DFT (r2SCAN) run on BaNi9As5 (P63/mmc) finished: D(E_F) = 0.62 per eV per atom
DFT (r2SCAN) run on Ca2RuPtSn4 (Amm2), 99Ru Mössbauer effect finished: Ru isomer shift δ (vs. Ru metal) = -0.52 mm/s, quadrupole coupling eQV_zz at the Ru site = -0.28 mm/s, electric field gradient V_zz at Ru = -3.56 ×10²¹ V/m², (V_xx − V_yy)/V_zz at the Ru site = 0.71
r2SCAN+rVV10 run on MgGaAlTe2Se2 (P1), temperature: 300 K finished: wavenumber below which modes carry 50% of the heat in a polycrystal with 100 nm grains = 44 1/cm, wavenumber below which modes carry 90% of the heat in a polycrystal with 100 nm grains = 89 1/cm
AM05 run on Ti3SnO (Pm-3m) finished: V/N = 14 A^3/atom